Crystal & Space group & System & Method & Result \\
\hline
HfTaNb4 & P4/mmm, No. 123 & non-spin-polarized & DFT (r2SCAN) & mass density 10.84 g/cm3; DOS at EF 1.548 per eV per atom \\
K2CuNbS4 & Fddd & - & DFT (r2SCAN) & mass density 2.84 g/cm3; energy relative to competing phases -4 meV per atom; cohesive energy per atom 4.21 eV/atom \\
HgMo3Te2Se4 & P-6m2, No. 187 & start: r²SCAN & GW (G0W0 from r²SCAN) & computed band-gap energy 0.9 eV \\
CuVF7 & Cmcm, No. 63 & - & r²SCAN+U & mean atomic volume 14 Å3/atom \\
La3Mg & Pm-3m & - & isotropic Eliashberg theory in PBEsol & superconducting Tc within the isotropic approximation to Eliashberg theory 6.5 K \\
SrGeN & P4/nmm & - & DFT (r2SCAN) & magnetic moment per atom 0.0 μB per atom \\
SrPb3Se4 & Pm-3m, No. 221 & - & DFT (PBE) & K0 46 GPa \\
NaSrCdBi & F-43m, No. 216 & - & DFT (r2SCAN) & shear modulus 15.1 GPa; modulus of elasticity in tension 38 GPa \\
WRuO4 & P-421m, No. 113 & phosphorus incorporated on the oxygen sublattice (P_O) (next to 2 Ru and 1 W), 1-in-16 replacement & DFT (PBEsol) & lattice constant a 4.837 Å; c lattice constant 5.725 Å; average distance from the dopant site to its 3 nearest neighbors 2.128 Å; per-atom volume change ΔV/V0 4.309 % \\
D019 MgCd3 & P63/mmc & - & DFT (r2SCAN) & magnetic moment per atom 0.0 μB per atom \\
RuIrCuPt & P4mm & - & DFT (PBE) & mean atomic volume 14 Å3/atom \\
HfMoSi & F-43m & wavelength: 633, thickness: 10 & PBE, from the optical spectrum & conduction-electron plasma energy 2.70 eV \\